First-principles data

| formula | symmetry | functional | unit-cell volume [Å³] | number of formula units Z |
|---|---|---|---|---|
| Ti4NiGaN2 | P-6m2 | r²SCAN | 98.72 | 1 |